Simulation summary

Q: What does r²SCAN give for Na₂BeSiSe₄(111) (C2/c)?
A: The E_vac − E_VBM is 4.94 eV.

Q: What does r²SCAN give for Ta₃Ir₄Al (P4/mmm)?
A: The electron occupation of the 5d subshell per tantalum atom is 3.9, the Ta 5d-band center vs. EF (occupied states) is -2.97 eV, the electron occupation of the 5d subshell per iridium atom is 8.0, the Ir 5d-band center vs. EF (occupied states) is -3.44 eV, the electron occupation of the 3p subshell per aluminum atom is 2.3 and the Al 3p-band center vs. EF (occupied states) is -4.83 eV.

Task: estimate the r²SCAN result for Pb₈O₅(AsO₄)₂ (C2/m).
Answer: electron occupation of the 4p subshell per arsenic atom 1.2, As 4p-band center vs. VBM (occupied states) -4.86 eV, electron occupation of the 2p subshell per oxygen atom 4.9 and O 2p-band center vs. VBM (occupied states) -2.54 eV

Q: What does r2SCAN+rVV10 give for Sr₃In₂P₄ (Pnnm) (temp. 300 K)?
A: The frequency at 50% cumulative lattice thermal conductivity is 44 cm^-1 and the frequency at 90% cumulative lattice thermal conductivity is 111 cm^-1.

Q: What does DFT-LDA give for GeBi2Sb2Se7 (P-3m1) (remark: doubtful: the gap is so narrow that the bands may be crossed or inverted)?
A: The theoretical band gap is 0.14 eV.

Task: estimate the r2SCAN+U and HSE06 result for Ti₂VO₄ (Fdd2).
Answer: largest squared electromechanical coupling factor for thickness-shear vibration 0.1 %, highest transverse thin-film piezoelectric coefficient e31,f 0.07 C m⁻² and energy harvesting figure of merit in the optimum orientation 0.03 GPa

Q: What does HSE give for platinum(IV) selenide (PtSe₂) (P6₃/m)?
A: The heat of formation is -0.41 eV/atom.

Task: estimate the HSE result for As on the Se site (As_Se) in hexagonal cadmium(II) selenide.
Answer: (0/−) level relative to the valence band maximum 0.65 eV and (0/−) level's depth below the conduction band minimum 0.93 eV
As measured, CdSe (P63mc) has a defect level above the valence band of 750 meV (for As, acceptor).